r2SCAN predicts that TbO(OH) (space group P21/m, No. 11) (remark: 4f levels left out) has a calculated smallest direct band-gap energy E_g,dir of 4.69 eV.

r2SCAN predicts that NaLi2LaP2 (space group P-3m1, No. 164) (600 K) has a lattice contribution to the thermal conductivity of 1.4 W/(m K), a κ_L (isotopically pure) of 1.4 W/(m K), a phonon thermal conductivity κ_ph in grains of size 100 nm of 1.2 W/(m K), a phonon thermal diffusivity D_ph of 0.69 mm²/s, a volumetric specific heat at constant volume of 2.10 MJ/(m³ K) and an anharmonic linewidth/frequency (heat-capacity-weighted, %) of 6.0.

r²SCAN+rVV10 gives Fr2RbEuCl6 (space group R-3m) an average volume per atom of 37.9 Å³ per atom.

HSE06 gives FeBrCl5 (space group C2, No. 5) a max. abs. magnetic moment per Fe atom (within atomic spheres) of 3.59 Bohr magnetons and a max. abs. magnetic moment per Cl atom (within atomic spheres) of 0.16 Bohr magnetons.

PBEsol predicts that Hf5NbAl2C4 (space group P3m1) has a calculated electronic band gap of 0.00 eV.

r²SCAN+rVV10 predicts that Ba6Pd2Ge (space group Fmmm, No. 69) has a principal EFG component V_zz at the Pd site of 1.30 ×10²¹ V/m², a Pd quadrupolar asymmetry parameter η_Q of 0.70, a magnitude of the Pd quadrupole coupling constant of 20.7 MHz, a frequency of the uppermost Pd NQR line of 5.77 MHz, a principal EFG component V_zz at the Ge site of -2.73 ×10²¹ V/m² and a Ge quadrupolar asymmetry parameter η_Q of 0.96.

r2SCAN gives Ca2Ga (space group Pnma, No. 62) a ρ × λ (worst axis) of 60.3 ×10⁻¹⁶ Ω m².

r2SCAN gives RhNb3Te6 (space group P6322, No. 182) a N(E_F) of 0.68 per eV per atom.